Rh2Ga3 (I4/mmm, tetragonal) by DFT (r2SCAN) → minimum Rh–Ga interatomic distance 2.58 angstrom
Sr2Rh2Ga (Immm, orthorhombic) by DFT (r2SCAN) → minimum Rh–Ga interatomic distance 2.50 angstrom, minimum Sr–Rh interatomic distance 3.14 angstrom
BaSrCu2 (P63mc) by r²SCAN+rVV10 → first-neighbor distance r(Cu–Cu) 2.50 angstrom, minimum Sr–Cu interatomic distance 3.17 angstrom, minimum Ba–Cu interatomic distance 3.28 angstrom
RbNa2SbF6 (R3) by DFT (r2SCAN) → minimum Sb–F interatomic distance 2.05 angstrom, minimum Na–F interatomic distance 2.21 angstrom, minimum Rb–F interatomic distance 2.70 angstrom